Calculations on interstitial Zn in Lu4Al2O9 (P21/c) with r²SCAN yield a binding energy (BE) of one additional Zn atom of -2.64 eV, a single-Zn insertion potential of -1.32 V, a relaxation volume of one Zn interstitial of 10.9 Å³ and a total magnetic moment of the cell with one extra Zn atom relative to the pristine cell of 0.00 Bohr magnetons.